First-principles data

Hf2ZnIn in P4/mmm, #123 | DFT (r2SCAN) | average Hf Bader charge 0.86 e | average Zn Bader charge -0.77 e | average In Bader charge -0.95 e
Sc6Rh2Sn in Immm | DFT (r2SCAN) | interband contribution to ε2 at 3 eV 13 | interband contribution to ε2 at 5 eV 8.6
Be2V in P63/mmc, #194, at the lattice parameters of Be2Mo | DFT (r2SCAN) | phonon resistivity ρph perpendicular to c at room temperature 41.15 micro-ohm cm | e-ph resistivity at room temperature (I ∥ c) 27.71 micro-ohm cm | EPC constant λ 0.206 | electronic MFP λe (T = 300 K) 6.628 nm
Ti4MoWAl6 in C2/m, +0.8% uniaxial strain along [010] | DFT (PBEsol) | lowest zone-center optical phonon frequency (negative if imaginary) 122.0 cm⁻¹